First-principles data

CsNaTe (P4/nmm) by PET-MAD-S 1.6 (machine-learned potential) -> unit-cell volume 240.7 Å³, number of atoms in the cell 6
Sc3Ni2Ga9 (Immm, no. 71) by DFT-r2SCAN -> unit cell volume (28 atoms) 446.9 Å³
Y2LuAlS6 (R3, no. 146) by r²SCAN+D3(BJ) -> cell volume (hexagonal axes) 668.1 Å³, number of formula units Z 3
ZrSnO4 (P-421m, no. 113) by DFT-HSE06 -> conventional cell volume 149.3 Å³, number of atoms in the cell 12
Ga6PAs2Sb3 (Pm, no. 6) by r²SCAN+rVV10 -> unit cell volume (Z = 1) 299.6 Å³
columbite-type MgNb2O6 by PBE0 -> volume of the conventional unit cell 406.8 Å³, number of formula units Z 4
NiCl2 (Pnnm, no. 58) by r²SCAN+U -> cell volume 116.3 Å³, number of atoms in the cell 6
CrTcSbO6 (P42nm, no. 102) by r²SCAN+U -> unit cell volume (Z = 2) 196.7 Å³, volume per atom 10.93 Å³